Simulation summary

Calculations on Tl₂GaGe₂Si₂BO₁₂ (C2/c) with r²SCAN yield a magnetic moment of 0.00 μB/formula unit.
Calculations on BaOsIr₅P₂ (P4/mmm) with r²SCAN yield a net magnetic moment of 0.00 μB per formula unit.